First-principles data

orthorhombic AgBiCl2Se (Cmcm, No. 63) was studied in r²SCAN+rVV10, where its net moment equals 0.00 μB per atom. tetragonal Hg4Mg3Sn (P4/mmm, No. 123) was studied in r²SCAN, where its net moment equals 0.00 μB per atom. tetragonal CoSiTh (I41md, No. 109) was studied in r²SCAN, where its net moment equals 0.25 μB per atom. Ru2Br5Cl13 (P1) was studied in r²SCAN+rVV10 (remark: the magnetic order is undecided), where its net moment equals 0.00 μB per atom. filled skutterudite BaOs4Sb12 was studied in r²SCAN, where its net moment equals 0.00 μB per atom. orthorhombic As2ILaO4 (Amm2, No. 38) was studied in r²SCAN+rVV10, where its net moment equals 0.00 μB per atom. Within r²SCAN, orthorhombic BiMgNi (Pnma, No. 62) is found to have a net moment of 0.00 μB per atom. Within r²SCAN+D4, orthorhombic Cl8STe (Fmm2, No. 42) is found to have a net moment of 0.00 μB per atom. Within r²SCAN, ThMnCoSb2 (I4/mmm) is found to have a net moment of 0.00 μB per atom. Within GGA-PBE, tetragonal SiTaZr (P4/nmm, No. 129) is found to have a net moment of 0.00 μB per atom. Within r²SCAN, trigonal NiP8Zr (P-31c, No. 163) is found to have a net moment of 0.00 μB per atom. Within r²SCAN+rVV10, trigonal CuS2Sc (P3m1, No. 156) is found to have a net moment of 0.00 μB per atom. Within r²SCAN+D4, Te2SO7 (Pmn21) is found to have a net moment of 0.00 μB per atom. Within r²SCAN+rVV10, monoclinic BiCl3P8 (Cm, No. 8) is found to have a net moment of 0.00 μB per atom. Within r²SCAN, orthorhombic Ca2CuSi (Amm2, No. 38) is found to have a net moment of 0.00 μB per atom. triclinic GeLi4O4 (P-1, No. 2) was studied in r²SCAN, where its net moment equals 0.00 μB per atom.